Calculated properties

DyRhIn5 (P4/mmm) | r²SCAN | electron phonon coupling lambda: 0.31 | three lowest branches share of lambda: 21 % | superconducting temperature without 4f moments: 0.00 K | superconducting temperature anisotropic without 4f moments: 0.00 K | Sommerfeld coefficient with phonon enhancement: 6.7 mJ/(K² mol of formula units) | states of both spins at Fermi level: 0.31 per eV per atom
η-AuSn4 (Ccce) | r²SCAN | electron phonon coupling lambda: 0.84 | three lowest branches share of lambda: 24 % | superconducting temperature: 3.2 K | superconducting temperature anisotropic: 3.2 K | superconducting temperature by McMillan's formula: 3.4 K | superconducting temperature by Allen and Dynes formula: 3.6 K; vs measured: AuSn4 (orthorhombic, Aea2): superconducting temperature 2.38 K
Mn2Ga5 (P4/mbm) | PBEsol | electron phonon coupling lambda (carriers by spin, minority): 0.96 | transport electron phonon coupling (carriers by spin, minority): 0.75
InSb2Te4 (R-3m) | PBEsol + SOC | electron phonon coupling lambda: 0.95 | three lowest branches share of lambda: 20 % | superconducting temperature: 5.3 K | superconducting temperature anisotropic: 5.5 K | superconducting temperature by McMillan's formula: 5.4 K | superconducting temperature by Allen and Dynes formula: 5.6 K
ordered Fe3Ge0.5Si0.5 (P4/mmm) | PBEsol | electron phonon coupling lambda (carriers by spin, minority): 0.77 | transport electron phonon coupling (carriers by spin, minority): 0.76
Cu4Ge (I4/m) | r²SCAN | electron phonon coupling lambda: 0.29 | three lowest branches share of lambda: 34 % | superconducting temperature: 0.00 K | superconducting temperature anisotropic: 0.00 K | Sommerfeld coefficient with phonon enhancement: 4.0 mJ/(K² mol of formula units) | states of both spins at Fermi level: 0.26 per eV per atom